Within PET-OMAD-S (machine-learned potential), WNi2 [P6/mmm] is found to have a cell volume V of 36.10 Å³, a number of formula units Z of 1 and a volume per atom of 12.03 Å³.
Within r²SCAN, rhombohedral LiTaN2 [R-3m] is found to have a volume of the unit cell (hexagonal axes, Z = 3) of 124.9 Å³.
Nb2NiAl3 [P63/mmc] was studied in OFR2, where its conventional cell volume equals 175.1 Å³ and its number of atoms in the cell equals 12.
Within MACE-MPA-0 (machine-learned potential), orthorhombic ordered Ni2Ge0.5Si0.5 [Pmn21] is found to have a unit cell volume of 137.3 Å³, a number of atoms in the cell of 12 and a volume per atom of 11.44 Å³.